Computed values

## In$_{10}$GaSn$_4$ (space group #87)
DFT-r2SCAN results
Fermi-level density of states: 0.26 per eV per atom